{"formula": "Ca2PdAl3", "sg": "P63/mmc", "case": "Na_Ca center, 1 in every 12 substituted", "xc": "HSE06", "substitution energy [eV]": 0.92}
{"formula": "Na2BCl5", "sg": "Cm", "xc": "r2SCAN+rVV10", "formation energy [eV/atom]": -1.57}